Simulation summary

[HSE06+D3] tin monosulfide (space group Pnma, No. 62): volume of the conventional unit cell (Z = 4) = 184.5 Å³, volume per atom = 23.06 Å³
[r2SCAN meta-GGA] CsCu2I3 (space group Cmcm): volume of the conventional unit cell (24 atoms) = 880.1 Å³
[DFT (PBE)] vanadium digermanide (space group Pnma, No. 62): volume of the conventional unit cell (12 atoms) = 186.8 Å³
[DFT-LDA] In2Ga2MgCdO8 (space group Cm, No. 8): volume of the conventional unit cell = 337.4 Å³, number of atoms in the cell = 28
[r2SCAN meta-GGA] La4RhAg2In (space group R-3m, No. 166): volume of the conventional unit cell (hexagonal axes, 24 atoms) = 650.4 Å³
[DFT-LDA] Ge3C (space group Imm2): volume of the conventional unit cell = 262.4 Å³, number of formula units Z = 4
[r2SCAN+rVV10] SrHBr (space group P4/nmm): volume of the conventional unit cell (6 atoms) = 128.0 Å³
[r2SCAN+D3(BJ)] indium sulfide (space group R-3m, No. 166): volume of the conventional unit cell (hexagonal axes, Z = 3) = 335.9 Å³
[DFT-LDA] 4H-lead iodide: volume of the conventional unit cell = 234.8 Å³, number of formula units Z = 2, volume per atom = 39.13 Å³
[DFT (PBEsol)] In2PAs (space group R3m, No. 160): volume of the conventional unit cell (hexagonal axes) = 642.3 Å³, number of formula units Z = 6, volume per atom = 26.76 Å³
[GFN1-xTB (tight binding)] SnSi7C8 (space group P3m1): volume of the conventional unit cell = 184.4 Å³, number of formula units Z = 1
[r2SCANh] Bi4GaGe4O14(AsO4) (space group P1, No. 1): volume of the conventional unit cell (Z = 2) = 837.2 Å³, volume per atom = 14.95 Å³
[optPBE-vdW] PtCu3Al (space group Imm2, No. 44): volume of the conventional unit cell = 133.7 Å³, number of formula units Z = 2
[MACE-MPA-0 (machine-learned potential)] LiNbO3-type manganese metastannate (remark: not the ground state): volume of the conventional unit cell (hexagonal axes, 30 atoms) = 372.3 Å³, volume per atom = 12.41 Å³
[HSEsol] PtSc24Te12S23 (space group Pmm2, No. 25): volume of the conventional unit cell (60 atoms) = 1449 Å³
[r2SCAN+rVV10] WPo3Se8 (space group R-3m, No. 166): volume of the conventional unit cell (hexagonal axes) = 1032 Å³, number of formula units Z = 3, volume per atom = 28.68 Å³
[HSE06 hybrid DFT] FePt2Pd (space group Pmmm, No. 47): volume of the conventional unit cell (4 atoms) = 58.52 Å³
[MACE-MPA-0 (machine-learned potential)] CuAlC2O6 (space group R-3, No. 148): volume of the conventional unit cell (hexagonal axes, 30 atoms) = 292.3 Å³
[DFT (PBEsol)] Cd4Sb2O (space group I4/mmm, No. 139): volume of the conventional unit cell (Z = 2) = 312.7 Å³
[r2SCAN+rVV10] LiOsP (space group P4/nmm, No. 129): volume of the conventional unit cell (6 atoms) = 90.30 Å³, volume per atom = 15.05 Å³
[rev-vdW-DF2] C4H8N2S2 (space group C2/c): volume of the conventional unit cell = 604.5 Å³, number of atoms in the cell = 64
[PET-OMAD-S+D3(BJ) (machine-learned potential)] KBaSb (space group P63/mmc, No. 194): volume of the conventional unit cell = 211.0 Å³, number of atoms in the cell = 6
[r2SCAN+U] KIn2CrF6 (space group Pnnm): volume of the conventional unit cell (20 atoms) = 354.4 Å³, volume per atom = 17.72 Å³
[HSE06 hybrid DFT] SrMgH4 (space group Cmc21, No. 36): volume of the conventional unit cell = 298.1 Å³, number of atoms in the cell = 24
[PET-OMat-S (machine-learned potential)] CrWO3 (space group R-3c): volume of the conventional unit cell (hexagonal axes) = 366.5 Å³, number of formula units Z = 6
[PET-OMat-S (machine-learned potential)] CdHg3ZnS5 (space group R3m, No. 160): volume of the conventional unit cell (hexagonal axes, 30 atoms) = 762.4 Å³
[PET-MAD-S 1.6 (machine-learned potential)] Ga7N4P3 (space group R3m, No. 160): volume of the conventional unit cell (hexagonal axes, Z = 3) = 623.7 Å³
[DFT (PBEsol)] Mg4SSeTe2 (space group Amm2, No. 38): volume of the conventional unit cell = 456.3 Å³, number of atoms in the cell = 16, volume per atom = 28.52 Å³
[r2SCAN meta-GGA] NiV2S4 (space group C2/m, No. 12): volume of the conventional unit cell = 225.1 Å³, number of atoms in the cell = 14, volume per atom = 16.08 Å³
[r2SCAN+D3(BJ)] SnGeSeTe3 (space group Cmc21, No. 36): volume of the conventional unit cell = 713.2 Å³, number of formula units Z = 4
[r2SCAN+rVV10] Ba2InSbS5 (space group Cmc21, No. 36): volume of the conventional unit cell (Z = 4) = 963.7 Å³
[PBE+D3(BJ)] Hf2SeS3 (space group P-3m1, No. 164): volume of the conventional unit cell = 268.6 Å³, number of formula units Z = 2